We ran r2SCAN on Sr2GeO4 (I4/mmm) (at 300 K) and found that its phonon frequency at which cumulative κ_lat reaches 50% of the total is 77 cm⁻¹ and its phonon frequency at which cumulative κ_lat reaches 90% of the total is 280 cm⁻¹. We ran r2SCAN on Zn4P6N12Se (I-43m, no. 217) and found that its 1D u_rms(Zn) at 298 K is 0.074 Å, its 1D u_rms(P) at 298 K is 0.053 Å, its 1D u_rms(N) at 298 K is 0.066 Å and its 1D u_rms(Se) at 298 K is 0.075 Å. When CsYMgTe3 (Cmcm, no. 63) is calculated with HSE06, the calculated direct band gap is 2.52 eV and the bandgap calculated with spin–orbit coupling (SOC) is 2.13 eV. When LiCuAlGaSe4 (Ama2, no. 40) is calculated with PET-OMAD-S (machine-learned potential), the formation energy per atom is -0.7 eV/atom. When ScZrCu4Ga2 (P-6m2, no. 187) is calculated with r2SCAN, the interband contribution to ε_2 at 3 eV is 16 and the interband contribution to ε_2 at 5 eV is 10. We ran r2SCAN on BaNi3 (P63/mmc, no. 194) and found that its Drude plasma frequency is 4.19 eV, its rms Fermi velocity ⟨v_F²⟩^(1/2) is 3.98 ×10⁵ m/s, its bulk resistivity × electron mean free path is 11.7 ×10⁻¹⁶ Ω m², its plasma frequency along the direction where it is lowest is 1.18 eV, its maximum Drude plasma frequency is 5.06 eV and its resistivity–mean free path product along the best axis is 7.98 ×10⁻¹⁶ Ω m². When NaBe2GaF8 (C2/m, no. 12) is calculated with r2SCAN, the number of 4s electrons per gallium atom in filled states is 0.4, the barycentre of the filled part of the Ga 4s band referenced to the valence band edge E_v is -6.66 eV, the number of 4p electrons per gallium atom in filled states is 0.6, the barycentre of the filled part of the Ga 4p band referenced to the valence band edge E_v is -4.63 eV, the number of 2p electrons per fluorine atom in filled states is 5.6 and the barycentre of the filled part of the F 2p band referenced to the valence band edge E_v is -2.49 eV. When GaY2ScN4 (Cm) is calculated with DD-PBE0, the calculated lowest direct band-gap energy E_dir is 2.150 eV. We ran AM05 on BaCuIn5 (P4/mmm, no. 123) and found that its formation energy per atom is -0.2 eV/atom. We ran r2SCAN+U on RbMnF4·H2O (C2/c) and found that its r.m.s. amplitude of vibration of oxygen parallel to the a axis at 298 K is 0.139 Å, its O rms displacement from equilibrium along b, ⟨u_b²⟩^(1/2), at 298 K is 0.177 Å, its u_rms,∥c(O, 298 K) is 0.150 Å, its r.m.s. amplitude of vibration of hydrogen parallel to the a axis at 298 K is 0.184 Å, its H rms displacement from equilibrium along b, ⟨u_b²⟩^(1/2), at 298 K is 0.222 Å and its u_rms,∥c(H, 298 K) is 0.197 Å. When C12H22CdCl2N4S2 (P-1, no. 2) is calculated with r2SCAN+rVV10, the hole effective mass at 2 degrees from the crystallographic a direction is 4.6 m_0 and the hole effective mass along a direction 11° from [01−1] is 36 m_0. When interstitial hydrogen (H_i) in BaRh2Si9 (C2/c, no. 15) (in the growth environment that most promotes this defect) is calculated with r2SCAN with HSE06 band edges, the defect formation enthalpy with the Fermi energy at midgap is 1.07 eV. We ran r2SCAN with HSE06 band edges on Cu on Si's site in Cu2CdSiSe4 (Pmn21) (in the growth that favours it most) and found that its formation energy at the VBM for charge state -3 is 5.07 eV. When Sr2CoPtO6 (P-1) is calculated with HSE06, the largest magnitude of the magnetisation integrated over one Co-centred atomic sphere is 3.02 Bohr magnetons, the largest magnitude of the magnetisation integrated over one Pt-centred atomic sphere is 0.45 Bohr magnetons and the largest magnitude of the magnetisation integrated over one O-centred atomic sphere is 0.21 Bohr magnetons. We ran r2SCAN+U on Ba2CrMoO6 (I4/mmm, no. 139) and found that its 1D u_rms(Ba) at 0 K is 0.033 Å, its 1D u_rms(Cr) at 0 K is 0.036 Å, its 1D u_rms(Mo) at 0 K is 0.029 Å and its 1D u_rms(O) at 0 K is 0.055 Å. We ran HSE06 with spin–orbit coupling on electrons in the conduction band of Ba2YCu5S6 (C2/m, no. 12) and found that its Seebeck coefficient α for a doping density of 1e+18/cm³ at 300 K is -509 μV/K, its Seebeck coefficient α for a doping density of 1e+19/cm³ at 300 K is -311 μV/K, its Seebeck coefficient α for a doping density of 1e+20/cm³ at 300 K is -118 μV/K and its Seebeck coefficient α for a doping density of 1e+21/cm³ at 300 K is -32 μV/K. When FeGeOTe (P212121, no. 19) is calculated with HSE06, the calculated direct band gap is 0.20 eV and the bandgap calculated with spin–orbit coupling (SOC) is 0.15 eV. When Y5Pd2In4 (010) (Pbam, no. 55) (top layer a half-occupied layer of Y, then In and Y) is calculated with r2SCAN, the surface energy per unit area is 1.2 J/m^2. We ran r2SCAN+U on Sr3Ti2VO9 (C2/m, no. 12) and found that its calculated bandgap is 0.8 eV. We ran PBEsol on PbGeSi4N8 (Pm, no. 6) and found that its mean atomic volume is 12 Å³ per atom. When NdMnPO (P4/nmm, no. 129) is calculated with r2SCAN, the bulk elastic modulus is 81 GPa. We ran an estimate of Ce³⁺'s light (r2SCAN+U ΔSCF and a learned potential's force constants, scaled to measurement) on Gd2Si2O7 (P21/c, no. 14) and found that its est. Ce(III) 5d-to-4f transition energy in emission is 3.16 eV. We ran r2SCAN on CuAl (P212121, no. 19) and found that its Drude plasma frequency is 3.74 eV, its rms Fermi velocity ⟨v_F²⟩^(1/2) is 5.43 ×10⁵ m/s, its bulk resistivity × electron mean free path is 21.0 ×10⁻¹⁶ Ω m², its plasma frequency along the direction where it is lowest is 3.46 eV, its maximum Drude plasma frequency is 3.91 eV and its resistivity–mean free path product along the best axis is 20.0 ×10⁻¹⁶ Ω m². We ran r2SCAN on Mg3WO6 (Pa-3) and found that its formation energy per atom is -2.7 eV/atom. When Ba2AgO2Br (R-3m) is calculated with r2SCAN+rVV10, the number of 4d electrons per silver atom in filled states is 9.6, the barycentre of the filled part of the Ag 4d band referenced to the valence band edge E_v is -2.81 eV, the number of 5p electrons per barium atom in filled states is 5.9, the barycentre of the filled part of the Ba 5p band referenced to the valence band edge E_v is -11.03 eV, the number of 2p electrons per oxygen atom in filled states is 5.3 and the barycentre of the filled part of the O 2p band referenced to the valence band edge E_v is -1.46 eV. We ran r2SCAN with HSE06 band edges on the silicon vacancy (V_Si) in 8H-SiC (2b position, fractional coordinates 1/3, 2/3, 0.12) and found that its ZPL position for hole capture by a center of charge +1 is 1.47 eV, its reorganization energy for hole capture by the q = +1 defect is 0.31 eV, its emission peak energy for radiative hole capture in charge state +1 is 1.16 eV and its emission bandwidth at 300 K for hole capture by a center of charge +1 is 0.41 eV. When VPtGa (I4mm, no. 107) is calculated with r2SCAN+SOC, the formation energy per atom is -0.5 eV/atom. We ran MACE-MPA-0 (machine-learned potential) on La3Mg4Lu (P4/mmm, no. 123) (biaxial ε_∥ = +0.75%, (001) plane) and found that its mean atomic volume is 30 Å³ per atom. When ScMg2Rh (I4/mmm) is calculated with r2SCAN, the interband contribution to ε_2 at 0.5 eV is 72, the interband contribution to ε_2 at 0.75 eV is 80, the interband contribution to ε_2 at 1 eV is 39, the interband contribution to ε_2 at 1.25 eV is 25, the interband contribution to ε_2 at 1.5 eV is 18 and the interband contribution to ε_2 at 2 eV is 12. We ran HSE06 on aluminum-site boron adjacent to the aluminum vacancy (B_Al–V_Al) in 2H-AlN (remark: B_Al–v_Al(+3) can rearrange into a lower defect; the host may rearrange around B_Al–v_Al(+3); B_Al–v_Al can rearrange into a lower defect; shallow levels aren't counted) and found that its max. stable charge state is 3 e. When BaLaF5 (C2/c, no. 15) is calculated with r2SCAN, the elastic tensor component C44 is 22.8 GPa, the elastic tensor component C55 is 41.1 GPa, the elastic tensor component C66 is 8.8 GPa, the elastic tensor component C15 is 10.1 GPa, the elastic tensor component C25 is 8.2 GPa and the elastic tensor component C35 is 9.3 GPa. When crystalline MoTa/a-Al2O3, with 7 O/nm² at the interface is calculated with r2SCAN with HSE06 band edges (remark: a learned potential made the glass; doubtful), the Schottky barrier height for holes is 3.58 eV.